Simulation summary

DFT (PBEsol) gives Hf2TiGeC4 [P3m1] an atomic volume of 14 Å³/atom.